Calculated properties

crystal; space group; theory; remark; K/G; longitudinal sound velocity [km/s]; S-wave velocity VS [km/s]; Debye sound velocity vD [km/s]; Debye temperature [K]; minimum lattice thermal conductivity [W/mK]
orthorhombic Ba₂GaS₅Sc; Cmc2₁; r²SCAN+rVV10; -; 1.90; 4.55; 2.53; 2.82; 288; 0.63
monoclinic PPd₆Sr₂; C2/m; r²SCAN; metallic, and in good metals electrons carry most of the heat; 3.54; 4.11; 1.86; 2.10; 236; 0.62
rhombohedral AlBiF₆; R3̄; r²SCAN; -; 0.88; 3.17; 2.13; 2.33; 289; 0.72
triclinic SrC₄O₄·3H₂O; P1̄; r²SCAN+rVV10; -; 2.98; 5.17; 2.49; 2.80; 390; 1.2
monoclinic Cd₃O₂S; Cc; r²SCAN; -; 5.49; 4.30; 1.64; 1.87; 209; 0.60
orthorhombic AgAuPd₄; Cmmm; r²SCAN; metallic, and in good metals electrons carry most of the heat; 3.58; 4.17; 1.88; 2.12; 252; 0.70
triclinic Al₂As₂Cs₂O₉; P1̄; r²SCAN; -; 1.68; 3.75; 2.16; 2.40; 274; 0.66
rhombohedral AlCrIn₂O₆; R3; r²SCAN+U; -; 1.93; 7.20; 3.99; 4.44; 602; 1.8
tetragonal AuLaY; P4/nmm; r²SCAN; metallic, and in good metals electrons carry most of the heat; 3.39; 3.16; 1.46; 1.64; 158; 0.35
tetragonal GaLa₃Zn₂; P4/mmm; r²SCAN; metallic, and in good metals electrons carry most of the heat; 1.97; 3.61; 1.99; 2.22; 221; 0.47
hexagonal Ir₆MnW; P6̄m2; r²SCAN; metallic, and in good metals electrons carry most of the heat; 1.88; 5.30; 2.96; 3.29; 405; 1.1
hexagonal C₄H₁₂Cl₄FeP; P6₃mc; r²SCAN+rVV10; -; 1.75; 3.03; 1.73; 1.92; 241; 0.64
Cu6MnTaS8; P-4m2; r²SCAN; -; 1.70; 4.14; 2.38; 2.64; 289; 0.67
tetragonal YZr₈; I4/mmm; r²SCAN; metallic, and in good metals electrons carry most of the heat; 2.74; 4.27; 2.11; 2.37; 245; 0.57
tetragonal F₄H₂KTl; I422; r²SCAN; -; 3.11; 3.14; 1.49; 1.68; 205; 0.57
monoclinic AsBa₆Pt₂; C2/m; r²SCAN+rVV10; metallic, and in good metals electrons carry most of the heat; 2.23; 2.07; 1.10; 1.23; 101; 0.18
orthorhombic CeRh₂Si; Cmcm; r²SCAN; metallic, and in good metals electrons carry most of the heat; 2.69; 4.88; 2.43; 2.73; 308; 0.78
trigonal Mg₂Sb₂Zn; P3m1; r²SCAN; -; 2.36; 3.99; 2.08; 2.32; 237; 0.53
tetragonal BNi₅Si; P4/mmm; r²SCAN; metallic, and in good metals electrons carry most of the heat; 2.49; 6.85; 3.50; 3.93; 544; 1.7
orthorhombic S₃YZr; Pnma; r²SCAN; -; 2.03; 5.86; 3.19; 3.56; 390; 0.92
orthorhombic RuTa₁₄W; Cmmm; r²SCAN; metallic, and in good metals electrons carry most of the heat; 3.00; 4.32; 2.08; 2.34; 268; 0.70
rhombohedral Nb₂Ni₆Ta₅; R3̄m; r²SCAN; metallic, and in good metals electrons carry most of the heat; 2.20; 5.30; 2.82; 3.15; 387; 1.0
Zr3BiTe; P21/m; r²SCAN+rVV10; metallic, and in good metals electrons carry most of the heat; 1.81; 4.04; 2.28; 2.54; 260; 0.57
orthorhombic Cu₃GaLa₃; Cmcm; r²SCAN; metallic, and in good metals electrons carry most of the heat; 3.43; 3.46; 1.59; 1.79; 188; 0.46